DFT results

SrCd2Sb2 (space group P-3m1) | r2SCAN | unit cell volume (Z = 1): 154.0 Å³
antiperovskite Mg3NAs (space group Pm-3m) | HSE06 | cell volume V: 73.99 Å³ | number of formula units Z: 1